First-principles data

Sc6Pd3LiAg2 (space group #71) by LDA (remark: doubtful: it includes the strain energy of another functional's geometry) → mixing enthalpy with respect to Fm-3m Sc2PdAg and Fm-3m Sc2PdLi -1.345 meV atom⁻¹